Fe_Mn (site 1 of 2) in Cs2Mn3S4 in No. 72 (16.7% Fe-doped) was studied in DFT (PBEsol) (remark: not the ground state), where its lattice constant a equals 5.887 Å, its b lattice parameter equals 11.13 Å, its lattice parameter c equals 13.86 Å, its mean distance between the dopant and its 4 nearest neighbours equals 2.307 Å and its lattice volume change on a per-atom basis equals -3.974 %.

Within B3LYP, Cs2PtAs2 in No. 63 is found to have a calculated band gap of 1.9 eV.

A (110) film of Li2AgCd (thickness ≈ 9 Å) was studied in DFT (r2SCAN), where its E_vac − E_F equals 3.8 eV.

Cu2ZnGa in Fm-3m was studied in DFT (PBEsol), where its formation energy per atom equals -0.1 eV atom⁻¹.